Calculated properties

Crystal; Space group; Case; Functional; Result
rhombohedral Y₂PtAl₃; R-3m; -; HSE06; DOS near EF (about ±0.2 eV) 0.480 states/eV per atom
tetragonal Sr₅Ag; P4/mmm; (100) in-plane biaxial strain of -1%; HSE06; "DOS near EF (about ±0.2 eV) 0.883 states/eV per atom; total energy per atom referenced to zero strain 0.935 meV per atom; average in-plane stress (tensile positive) -0.354 GPa"